First-principles data

Crystal	Space group	Case	Method	Zero-phonon line energy E_ZPL for capture of an electron by the defect with charge 0 [eV]	Lattice relaxation energy for electron capture by the 0 charge state [eV]	Average vibrational quantum for electron capture by a centre of charge 0 [meV]	Lower limit on the Huang–Rhys factor for electron capture by a center of charge 0	Classical NMP barrier (e⁻ capture, initial charge state 0) [eV]	Luminescence peak if a centre of charge 0 captures an electron radiatively [eV]
Li3BS3	Pnma, no. 62	point defect N(S), on the 8d position, fractional coordinates 0.08, 0.59, 0.24	r2SCAN with HSE06 band edges	2.48	1.37	49	28.2	0.22	1.11